Simulation summary

formula, symmetry, theory, rms displacement along one axis at 298 K (Ba) [Å], rms displacement along one axis at 298 K (Mn) [Å], rms displacement along one axis at 298 K (S) [Å], rms displacement along one axis at 298 K (O) [Å]
BaMn(SO4)2, R-3, r2SCAN+U, 0.098, 0.092, 0.083, 0.109